First-principles data

With r2SCAN+rVV10, we obtain for Tl$_{4}$BaI$_{6}$ (I4/mmm) a cell volume (Z = 2) of 873.6 Å³.